Computed values

We ran r²SCAN on the carbon–lanthanum complex (C<sub>O</sub>–La<sub>Zr</sub>) in monoclinic ZrO<sub>2</sub> (remark: the host may rearrange around C_O–La_Zr(+5); C_O–La_Zr(+5) may not be converged; C_O(+6) may not be converged) and found that its binding energy (positive if they attract) (C_O(+6) + La_Zr(-1) → C_O–La_Zr(+5)) is 1.73 eV.